rhombohedral nickel cobalt oxide (Ni10Co5O16) [No. 166] by r2SCAN+U => cell volume (hexagonal axes, Z = 3) 872.3 Å³, volume per atom 9.380 Å³
orthorhombic tantalum tungsten titanium carbide (Ta2WTiC4) [No. 38] by PBEsol => cell volume 174.4 Å³, number of atoms in the cell 16
triclinic SrHPO4 (strontium monohydrogen phosphate) [No. 2] by HSE06 => cell volume (Z = 2) 169.0 Å³, volume per atom 12.07 Å³
KCaI3 [P4/mbm] by PET-MAD-S 1.6 (machine-learned potential) => cell volume 436.1 Å³, number of formula units Z 2
orthorhombic Bi2ZnB2O7 (bismuth zinc oxyborate) [No. 32] by r2SCAN => cell volume (Z = 4) 584.6 Å³, volume per atom 12.18 Å³
tetragonal intermetallic Sc2CuIn [No. 123] by r2SCAN+SOC => cell volume 78.63 Å³, number of formula units Z 1
hexagonal HCdSCl [No. 186] by PBE => cell volume (8 atoms) 179.0 Å³
KNaMg2Sn4O10F2 [C2/m] by r2SCAN+rVV10 => cell volume 615.0 Å³, number of atoms in the cell 40
monoclinic Ca2GeTe4 [No. 11] by PET-OMat-S (machine-learned potential) => cell volume 464.4 Å³, number of formula units Z 2
monoclinic indium aluminum sulfide (InAlS3) [No. 9] by HSE06+D3 => cell volume 458.8 Å³, number of formula units Z 4
monoclinic AuGeAs2 [No. 12] by HSE06 => cell volume 161.3 Å³, number of atoms in the cell 8
hexagonal lithium gold germanide (LiAuGe2) [No. 187] by r2SCAN => cell volume (4 atoms) 132.7 Å³
Ca2MgPt4Ge3 [P-4m2] by PBEsol => cell volume 185.9 Å³, number of formula units Z 1
orthorhombic B3P2As [No. 44] by PBEsol => cell volume (12 atoms) 146.5 Å³
tetragonal intermetallic Au8Ga [No. 139] by r2SCAN => cell volume (18 atoms) 312.3 Å³, volume per atom 17.35 Å³
tetragonal CuGaTe2 (copper gallium ditelluride) [No. 123] by PET-MAD-S 1.6 (machine-learned potential) => cell volume 91.08 Å³, number of atoms in the cell 4
hexagonal intermetallic Be2Ru [No. 194] by r2SCAN+D3(BJ)-ATM => cell volume (12 atoms) 112.7 Å³
hexagonal NbSSe [No. 187] by GFN1-xTB (tight binding) => cell volume (6 atoms) 97.44 Å³, volume per atom 16.24 Å³
orthorhombic barium lanthanum gallium sulfide (Ba2LaGaS5) [No. 62] by r2SCAN => cell volume (Z = 4) 944.3 Å³
monoclinic intermetallic Ti2Pd3 [No. 12] by PBEsol => cell volume 149.0 Å³, number of atoms in the cell 10, volume per atom 14.90 Å³
tetragonal intermetallic MgLaZn2In [No. 119] by r2SCAN => cell volume (Z = 2) 224.9 Å³, volume per atom 22.49 Å³
BeZn4SSe4 [R3m] by HSE06 => cell volume (hexagonal axes) 638.5 Å³, number of atoms in the cell 30, volume per atom 21.28 Å³
ScAgO2 [P3m1] by MS-PBEl => cell volume (Z = 1) 54.22 Å³
tetragonal K2MnCl4Br2 [No. 139] by LDA => cell volume 432.8 Å³, number of atoms in the cell 18
suredaite (PbSnS3) by r2SCAN+rVV10 => cell volume (20 atoms) 491.4 Å³
triclinic magnesium hafnium titanium phosphide (Mg2HfTiP4) [No. 2] by PBEsol => cell volume 140.1 Å³, number of atoms in the cell 8
tetragonal vanadium cobalt nickel silicide (VCoNiSi6) [No. 107] by PBE => cell volume 247.4 Å³, number of atoms in the cell 18
hexagonal YNbSe2Te2 [No. 187] by rev-vdW-DF2 => cell volume 162.6 Å³, number of formula units Z 1
NiAs-type chromium monoantimonide [No. 194] by revTPSS => cell volume (4 atoms) 78.51 Å³, volume per atom 19.63 Å³
Zr3AuS [Cmcm] by r2SCAN => cell volume (20 atoms) 403.2 Å³, volume per atom 20.16 Å³
rhombohedral Mg2Zn3S3Te2 [No. 160] by PBEsol => cell volume (hexagonal axes, 30 atoms) 720.8 Å³
rhombohedral intermetallic La3Rh2 [No. 148] by PBEsol => cell volume (hexagonal axes) 1135 Å³, number of formula units Z 9